Computed values

crystal; space group; theory; result; expt.
RaRh2O6; P-31m; HSE06; largest unsigned sphere-projected magnetic moment among rhodium sites 0.81 μB; -
LaCr2AmO6; Pmc21; HSE06; "largest unsigned sphere-projected magnetic moment among americium sites 5.46 μB; largest unsigned sphere-projected magnetic moment among chromium sites 2.40 μB"; -
Ca2CuTeO6; P21/c, monoclinic; HSE06; largest unsigned sphere-projected magnetic moment among copper sites 0.77 μB; -
MnCO3; P2/c, monoclinic; HSE06; largest unsigned sphere-projected magnetic moment among manganese sites 4.29 μB; MnCO3 (calcite, R-3c): ordered moment = 5 μB (for Mn)
CuMo3O10·H2O; Pnma; HSE06; largest unsigned sphere-projected magnetic moment among copper sites 0.79 μB; -
ScP2O7; P21, monoclinic; HSE06; largest unsigned sphere-projected magnetic moment among oxygen sites 0.21 μB; -
W2OF8; P2/c, monoclinic; HSE06; largest unsigned sphere-projected magnetic moment among tungsten sites 0.72 μB; -
Sr3CoRhO6; C2/c, monoclinic; HSE06; "largest unsigned sphere-projected magnetic moment among cobalt sites 2.66 μB; largest unsigned sphere-projected magnetic moment among rhodium sites 0.57 μB"; -
Mn2NbV3O12; P1, triclinic; HSE06; "largest unsigned sphere-projected magnetic moment among manganese sites 4.16 μB; largest unsigned sphere-projected magnetic moment among vanadium sites 0.12 μB"; -
FeSiP3O11; R-3c, rhombohedral; HSE06; largest unsigned sphere-projected magnetic moment among iron sites 4.14 μB; -
K3ZrIr2O9; P63/mmc, hexagonal; HSE06; "largest unsigned sphere-projected magnetic moment among iridium sites 0.93 μB; largest unsigned sphere-projected magnetic moment among oxygen sites 0.21 μB"; -